DFT results

Crystal	Space group	Theory	Cell volume V (4 atoms) [Å³]	Volume per atom [Å³]
tetragonal WRhCu2	P4/mmm	WC	53.03	13.26